ScP in P-6m2 was studied in r2SCAN, where its conventional cell volume equals 39.27 Å³ and its number of formula units Z equals 1.